LDA gives cation-first MgZn3Se3Te/In2PAs at −0.3% strain with As–Be pairs (remark: positive if it keeps its carrier in the second material) a conduction-band discontinuity ΔEC of 0.251 eV.